First-principles data

Within r2SCAN + SOC, GaCrNbO6 [P42nm] is found to have a Cr orbital magnetic moment (spin quantization axis along c) of -0.031 μB.
alpha-BaZn2As2 was studied in r2SCAN0, where its calculated smallest direct gap equals 1.60 eV.
TiPdZn6 [P4/mmm] was studied in DFT (r2SCAN), where its elastic stiffness C11 equals 199 GPa, its elastic stiffness C12 equals 62.4 GPa, its elastic stiffness C13 equals 101 GPa, its elastic stiffness C33 equals 166 GPa, its elastic stiffness C44 equals 81.4 GPa and its elastic stiffness C66 equals 49.2 GPa.
Within r2SCAN+rVV10, Ga0.79Si0.21Ox glass (remark: a learned potential made the glass) is found to have a material density of 4.416 g/cm3, a Young's modulus of 94.858 GPa, a mean cationic coordination number ⟨CN⟩ of 4.474, a mean bond length ⟨d⟩ of 1.843 Å and a formation energy of -2.203 eV per atom.
hexagonal Laves phase NbFe2 was studied in DFT (r2SCAN), where its L* equals 82, its CIELAB a* equals -1, its b* value equals 3 and its C* equals 3.
Within DFT (r2SCAN), IrSbS [Pca21] is found to have a distance to the convex hull of 0.0 meV atom⁻¹, a cohesive energy Ec of 4.79 eV per atom, a D_calc of 10.25 g/cm3 and a SOC-corrected formation energy of -0.573 eV per atom. As measured, IrSbS (pyrite type, P213) has a density of 10.45 g/cm³ (298 K, ordered, X-ray density).
Na2LiGdI6 [C2] was studied in r2SCAN+rVV10, where its magnetization equals 0.22 T.
Within DFT (r2SCAN), Ca2Ag4Al5 [Immm] is found to have an ε1 at 633 nm of -5.5 and an imaginary part of the dielectric function at 633 nm of 17.